Simulation summary

tetragonal InGa6P7 (I-4m2) / PBEsol / volume of the conventional unit cell: 582.8 Å³ / number of formula units Z: 2
tetragonal Ge2SnTiO6 (P4/mmm) / BLYP / volume of the unit cell: 129.5 Å³ / number of atoms in the cell: 10
orthorhombic ScInS3 (Cmc21) / r2SCAN+D3(BJ) / unit cell volume (Z = 4): 464.7 Å³
orthorhombic Sr2GaMnO5F (Pmmm) / PBEsol (remark: not the ground state) / unit cell volume: 113.2 Å³ / number of atoms in the cell: 10
cubic Nd3GaN (Pm-3m) / PBE / cell volume V: 123.3 Å³ / number of atoms in the cell: 5
tetragonal Ti4MoCo3 (P4/mmm) / r2SCAN / cell volume V: 111.7 Å³ / number of atoms in the cell: 8 / volume per atom: 13.96 Å³
orthorhombic Hf2ZrCo (Cmc21) / r2SCAN / unit cell volume (16 atoms): 308.7 Å³ / volume per atom: 19.29 Å³
tetragonal rutile vanadium(IV) oxide / PET-OMat-S (machine-learned potential) / cell volume V: 61.81 Å³ / number of atoms in the cell: 6 / volume per atom: 10.30 Å³
orthorhombic TaPt2 (Immm) / r2SCAN+SOC / unit cell volume (6 atoms): 94.55 Å³ / volume per atom: 15.76 Å³
In (Fm-3m) / r2SCAN / conventional cell volume: 105.6 Å³ / number of atoms in the cell: 4 / volume per atom: 26.40 Å³
hexagonal YPdPb (P-62m) / r2SCAN / unit cell volume (Z = 3): 203.8 Å³ / volume per atom: 22.64 Å³
hexagonal ThRu3Si2 (P6/mmm) / r2SCAN / conventional cell volume (Z = 1): 98.16 Å³ / volume per atom: 16.36 Å³
tetragonal CsRb2RhO4 (I-4m2) / PBEsol / unit cell volume (16 atoms): 321.8 Å³
tetragonal Sn2CGe (P-4m2) / PET-OMAD-S (machine-learned potential) / unit-cell volume: 86.51 Å³ / number of atoms in the cell: 4
orthorhombic ordered Sn0.5Ge0.5O2 (Pmmm) / r2SCAN / unit cell volume: 129.1 Å³ / number of atoms in the cell: 12 / volume per atom: 10.76 Å³
LiLuBr4 (P2/c) / r2SCAN+rVV10 / unit cell volume: 333.6 Å³ / number of formula units Z: 2 / volume per atom: 27.80 Å³